Within r2SCAN-L, Al₆NbTi₄W (space group C2/m) is found to have a cell volume (24 atoms) of 379.6 Å³.

AgAuCuSbTe4 (space group P222) was studied in PET-MAD-S 1.6 (machine-learned potential), where its conventional cell volume (Z = 1) equals 220.0 Å³.

Al₄AuCoMn₂ (space group Pmmm) was studied in PET-OMat-S (machine-learned potential), where its cell volume V equals 108.5 Å³ and its number of formula units Z equals 1.

PbSSnTe (space group C2/m) was studied in PBE, where its unit-cell volume (Z = 4) equals 477.8 Å³.